DFT results

[r²SCAN] Ir₂NbTiY [#119]: volume of the unit cell (10 atoms) = 198.3 Å³
[GGA-PBE] ZrHfLaNaO₆ [#82]: cell volume = 274.1 Å³, number of atoms in the cell = 20
[MACE-MPA-0 (machine-learned potential)] L12 PtFe₃: unit-cell volume = 52.33 Å³, number of formula units Z = 1
[MACE-MPA-0 (machine-learned potential)] hafnium silicate [#186]: volume of the unit cell = 281.1 Å³, number of formula units Z = 2